Task: estimate the r²SCAN+U result for the (010) surface of BaMn(PO4)F2 [P21/c] (ending in O over Ba).
Answer: mean in-plane tensile surface stress 0.1 N/m

Task: estimate the PBEsol result for CaFe2Al3 [#123] (remark: doubtful: it relaxed to a cell whose proportions differ from the given one's by over 8%).
Answer: lowest optical phonon frequency at Γ (imaginary shown as negative) 139.9 cm⁻¹